First-principles data

GGA-PBE predicts that CdZnS2 (space group P-4m2) has a unit cell volume (4 atoms) of 92.50 Å³ and a volume per atom of 23.13 Å³.
r²SCAN+rVV10 gives sinoite (disilicon dinitride oxide) a cell volume of 235.2 Å³ and a number of atoms in the cell of 20.
GGA-PBEsol predicts that Pt2CuIn (space group P4/mmm, No. 123) has a unit cell volume of 60.69 Å³ and a number of atoms in the cell of 4.
r²SCAN gives ScMoO4F (space group C2/m, No. 12) a cell volume V (Z = 4) of 465.9 Å³ and a volume per atom of 16.64 Å³.
HSE predicts that RbK2Cu3Bi2 (space group R-3m, No. 166) has a unit cell volume (hexagonal axes) of 748.3 Å³ and a number of formula units Z of 3.
r²SCAN gives Y3Mg3PtGe2 (space group P-62m, No. 189) a unit cell volume of 194.7 Å³ and a number of atoms in the cell of 9.
r²SCAN predicts that BaSr2Ti3O9 (space group P-3m1, No. 164) has a unit cell volume (15 atoms) of 183.9 Å³.
r²SCAN predicts that CaAu5Pb2 (space group Immm, No. 71) has a volume of the conventional unit cell of 373.8 Å³ and a number of formula units Z of 2.
r²SCAN gives CaAu4Sn12 (space group Im-3, No. 204) a unit cell volume (34 atoms) of 891.1 Å³.
MACE-MPA-0 (machine-learned potential) gives LiNbP3O10H (space group C2) a volume of the unit cell (Z = 2) of 538.8 Å³.
HSE predicts that YTiSi (space group P4/nmm) has a volume of the conventional unit cell of 122.6 Å³ and a number of formula units Z of 2.
r²SCAN gives SbAuPdSn (space group P3m1, No. 156) a unit cell volume of 87.10 Å³, a number of formula units Z of 1 and a volume per atom of 21.78 Å³.
r²SCANh gives LaCdGaTiO6 (space group Pc, No. 7) a unit-cell volume of 227.2 Å³, a number of atoms in the cell of 20 and a volume per atom of 11.36 Å³.
r²SCAN predicts that NiAl (nickel monoaluminide) (space group R-3, No. 148) has a unit cell volume (hexagonal axes) of 929.8 Å³ and a number of atoms in the cell of 78.
rVV10 gives PtCu3 (space group Pm-3m, No. 221) a unit-cell volume of 53.00 Å³ and a number of formula units Z of 1.
SevenNet-0 (machine-learned potential) predicts that Na2RhO2F (space group P-3m1) has a unit cell volume of 70.40 Å³ and a number of atoms in the cell of 6.